| compound | symmetry | case | functional | remark | result |
|---|---|---|---|---|---|
| Mg₂NbNi₉ | P4/mmm, no. 123 | - | r²SCAN | - | enthalpy of formation -0.14 eV per atom |
| SrMg2MnSe4 | Cmcm | - | r²SCAN | - | convex hull distance ΔE_hull 92 meV atom⁻¹; cohesive energy Ec 3.79 eV per atom; ρ 4.45 g/cm^3 |
| MgRh2Al | P4/mmm | - | r²SCAN | metallic, and in good metals electrons carry most of the heat | electronic part of the thermal conductivity at 300 K derived from the electrical resistivity via the W–F law 240 W/m-K; ratio of bulk modulus to shear modulus 1.73; longitudinal elastic wave velocity (vl) 6.28 km s⁻¹; vt 3.59 km s⁻¹; average sound velocity 3.99 km s⁻¹; Debye temperature θD 495 K; minimum lattice contribution to the thermal conductivity 1.3 W/m-K |
| BS₃Zr₄ | Cmmm, no. 65 | - | r²SCAN | - | volume-normalized absorption cross section of a small nanosphere in water (400–700 nm) 22 μm²/μm³; volume-normalized absorption cross section of a small nanosphere in water (700–1350 nm) 5.4 μm²/μm³ |
| AgF₆In | R-3, no. 148 | - | r²SCAN | - | silver electric field gradient (Vzz) -0.027 ×10²¹ V/m²; η of the EFG at Ag 0.00; indium electric field gradient (Vzz) -1.26 ×10²¹ V/m²; η of the EFG at In 0.00; absolute value of the nuclear quadrupole coupling constant of indium 23.5 MHz; max. NQR freq. (In) 3.92 MHz |
| As₂NiTa | P-3m1, no. 164 | - | r²SCAN | - | Ta 5d projected DOS at the Fermi level (states/eV per Ta atom) 0.72; Ni 3d projected DOS at the Fermi level (states/eV per Ni atom) 0.65; As 4s projected DOS at the Fermi level (states/eV per As atom) 0.044; As 4p projected DOS at the Fermi level (states/eV per As atom) 0.23 |
| K3AlAs2 | P-1 | V on Al's site, site 2i at 0.17 0.11 0.51, in the growth that favours it most | r2SCAN+rVV10 with HSE06 band edges | - | formation energy with the Fermi level at midgap 0.14 eV |
| HfPd₄Sb₄Zr₂ | I-42m, no. 121 | - | r²SCAN | - | Hf 5d PDOS per atom integrated over occupied states 2.9; normalized first moment of the occupied Hf 5d projected density of states about the VBM -2.52 eV; Zr 4d PDOS per atom integrated over occupied states 3.0; normalized first moment of the occupied Zr 4d projected density of states about the VBM -2.44 eV; Pd 4d PDOS per atom integrated over occupied states 9.2; normalized first moment of the occupied Pd 4d projected density of states about the VBM -3.83 eV |
| CrMgO₅Si | C2/c, no. 15 | - | r2SCAN+U | - | magnesium electric field gradient (Vzz) 2.92 ×10²¹ V/m²; η of the EFG at Mg 0.44; absolute value of the nuclear quadrupole coupling constant of magnesium 14.1 MHz; max. NQR freq. (Mg) 4.08 MHz; chromium electric field gradient (Vzz) 5.43 ×10²¹ V/m²; η of the EFG at Cr 0.82 |
| ZrTeSeS | P21/m | - | HSE | - | calculated bandgap energy 0.23 eV |
| B₂OPbS₅Zr | P1, no. 1 | - | GGA-PBEsol | - | electron effective mass m* 0.52 mₑ |
| film of WS₂(0001) (P6₃/mmc) on Zn₂PN₃(100) (Cmc2₁) | - | - | r2SCAN+rVV10 | - | interface separation energy 0.43 J/m2; shortest nearest-neighbor distance across the interface 2.87 Å; interface dipole Δ -0.37 eV |
| BeCsCuS₂ | Cmme, no. 67 | - | r²SCAN | - | sulfur electric field gradient (Vzz) 3.55 ×10²¹ V/m²; η of the EFG at S 0.36; absolute value of the nuclear quadrupole coupling constant of sulfur 5.96 MHz; max. NQR freq. (S) 3.05 MHz |
| KO₈Os₂Rb | I-4m2, no. 119 | - | HSE | - | calculated Eg^dir 1.59 eV |
| Sc5Bi3S | P63/mcm | - | r²SCAN | - | Sc 3d PDOS per atom integrated over occupied states 2.0; occupied Sc 3d band centre relative to EF -2.08 eV; Bi 6s PDOS per atom integrated over occupied states 1.7; occupied Bi 6s band centre relative to EF -11.75 eV; Bi 6p PDOS per atom integrated over occupied states 3.9; occupied Bi 6p band centre relative to EF -3.37 eV |
| Cd₃SeTe₂ | Cc, no. 9 | - | r2SCAN+rVV10 and r2SCAN | - | elastic stiffness constant C44 12.0 GPa; elastic stiffness constant C55 11.9 GPa; elastic stiffness constant C66 16.1 GPa; elastic stiffness constant C15 5.8 GPa; elastic stiffness constant C25 -5.7 GPa; elastic stiffness constant C35 -0.1 GPa |